Simulation summary

Formula  Symmetry  Functional  Result
trigonal InRh2Te3  P-3m1  r²SCAN  cell volume V (Z = 2) 287.0 Å³
monoclinic Hg3MoTe2F6  C2/m  r²SCAN+U+rVV10  volume of the conventional unit cell (Z = 2) 477.8 Å³
calcite-type sodium nitrate  -  PET-OMAD-S+D3(BJ) (machine-learned potential)  volume of the unit cell (hexagonal axes, Z = 6) 361.6 Å³
orthorhombic Ge5RuO12  Cmmm  r²SCAN  unit cell volume (36 atoms) 343.4 Å³; volume per atom 9.540 Å³
tetragonal YBi2O4Cl  P4/mmm  PET-OMat-S+D3(BJ) (machine-learned potential)  volume of the conventional unit cell (8 atoms) 132.5 Å³
monoclinic Al2GeSe4  C2  r²SCAN+rVV10  unit cell volume (14 atoms) 358.7 Å³; volume per atom 25.62 Å³
rhombohedral RbMnCl4  R-3  r²SCAN  unit cell volume (hexagonal axes, Z = 9) 1504 Å³
LiVO3  P-1  r²SCAN  unit cell volume (20 atoms) 243.6 Å³
BaCaPdCd  R3m  HSE06  unit cell volume (hexagonal axes, 12 atoms) 397.8 Å³
trigonal MgPtF6  P-31c  r²SCAN  unit-cell volume 192.0 Å³; number of atoms in the cell 16
orthorhombic Sr5Nb5O17  Pnnm  r²SCAN  unit cell volume 742.0 Å³; number of atoms in the cell 54
orthorhombic ScAgSTe  Pmm2  PBEsol  conventional cell volume 88.82 Å³; number of formula units Z 1